Calculated properties

[Boltzmann equation in PET-MAD, on a structure that the potential relaxed and DFT didn't] trigonal MgTiVCo2Sb3 (P3m1, trigonal), temperature: 300: share of the lattice thermal conductivity that is tunnelling between modes at 300 K by the Boltzmann equation in a learned potential = 7.19 %, share of the heat-carrying phonons' scattering that is by four-phonon collisions at 300 K by the Boltzmann equation in a learned potential = 11.7 %, free path beyond which half of the heat is carried at 300 K by the Boltzmann equation in a learned potential = 18.9 nm, lattice thermal conductivity along a at 300 K by the Boltzmann equation in a learned potential = 3.30 W/(m K), lattice thermal conductivity along b at 300 K by the Boltzmann equation in a learned potential = 3.30 W/(m K), lattice thermal conductivity along c at 300 K by the Boltzmann equation in a learned potential = 1.98 W/(m K)